{"compound": "ordered CaI₁.₅Cl₀.₅", "space_group": "C2/m", "method": "r2SCAN+rVV10", "m_e*[010] [m0]": 0.49, "electron effective mass in a direction tilted 6 degrees from the perpendicular to the ab plane [m0]": 0.87, "m_e* at 6° from a [m0]": 2.0}
{"compound": "VSrRbF₆", "space_group": "Imma", "method": "r2SCAN+U", "theoretical energy gap [eV]": 2.12}